{"compound": "MgHgSe2", "space_group": "R3m", "method": "r²SCAN", "unit-cell volume (hexagonal axes) [Å³]": 334.4, "number of formula units Z": 3, "volume per atom [Å³]": 27.87}
{"compound": "LaGeSi", "space_group": "I-4m2, tetragonal", "method": "r²SCAN", "unit-cell volume [Å³]": 275.6, "number of formula units Z": 4}
{"compound": "Mg4SSeTe2", "space_group": "C2/m, monoclinic", "method": "r²SCAN", "unit-cell volume [Å³]": 360.1, "number of formula units Z": 2, "volume per atom [Å³]": 22.51}
{"compound": "Li3Pt", "space_group": "P63/mmc", "method": "r²SCAN", "unit-cell volume [Å³]": 112.3, "number of atoms in the cell": 8, "volume per atom [Å³]": 14.04}
{"compound": "β-CoAl", "method": "PBEsol", "unit-cell volume [Å³]": 22.49, "number of atoms in the cell": 2}
{"compound": "AlInGa2As3Sb", "space_group": "Amm2, orthorhombic", "method": "HSE06", "unit-cell volume [Å³]": 412.5, "number of atoms in the cell": 16}
{"compound": "RhIrAl2", "space_group": "P4/mmm", "method": "LDA", "unit-cell volume (Z = 1) [Å³]": 52.06, "volume per atom [Å³]": 13.02}
{"compound": "Co2NiCu", "space_group": "P3m1, trigonal", "method": "PBEsol", "unit-cell volume (4 atoms) [Å³]": 42.46, "volume per atom [Å³]": 10.61}
{"compound": "VBAsO", "space_group": "P4/nmm, tetragonal", "method": "SevenNet-0 (machine-learned potential)", "unit-cell volume (Z = 2) [Å³]": 110.9, "volume per atom [Å³]": 13.87}
{"compound": "Cs3AlCl6", "space_group": "Fm-3m, cubic", "method": "r2SCAN+rVV10", "unit-cell volume (Z = 4) [Å³]": 1330}
{"compound": "Pb2STe", "space_group": "R-3m, rhombohedral", "method": "PET-OMat-S (machine-learned potential)", "unit-cell volume (hexagonal axes) [Å³]": 372.2, "number of atoms in the cell": 12}
{"compound": "Al6GaSb3As4", "space_group": "R3m, rhombohedral", "method": "PBEsol", "unit-cell volume (hexagonal axes) [Å³]": 1074, "number of formula units Z": 3, "volume per atom [Å³]": 25.57}